DFT results

crystal, symmetry, case, functional, remark, result, expt.
Ba3Bi2CrO3, "P-6m2, hexagonal", -, r²SCAN, -, density 6.52 g/cm³; energy above competing phases 105 meV/atom; cohesive energy 4.49 eV/atom; states at Fermi level 0.41 per eV per atom, -
Cu3Sn, Pm-3m, -, GGA-PBE, -, energy of formation 0.05 eV per atom, "Cu3Sn (orthorhombic Cu3Ti type, Pmmn): formation enthalpy -32.8 kJ/mol"
TiSiC2, P3m1, +1% uniaxial strain along [0001], LDA, -, calculated band gap 0.98 eV, -
Hf3Ge, "Pm-3n, cubic", -, PET-OMAD-S (machine-learned potential), without LO-TO splitting, top optical phonon 201 cm⁻¹, -
zinc(II) oxide (ZnO), "F-43m, cubic", +3% (111) biaxial strain, GGA-PBEsol, -, "energy relative to the unstrained cell 15.52 meV/atom; mean in-plane stress, positive in tension 7.080 GPa", -
RbMn3O6, "C2/m, monoclinic", -, r²SCAN, -, density 4.72 g/cm³; energy above competing phases 9 meV/atom; cohesive energy 4.82 eV/atom, -
Hg4SeTe3, "P-4m2, tetragonal", -, Stillinger-Weber (force field), -, lowest optical phonon at the zone centre (negative if imaginary) 36.53 cm⁻¹, -
cuprite (dicopper oxide), -, -, HSE, -, calculated least direct gap 2.06 eV, band gap 2.0 eV (0 K)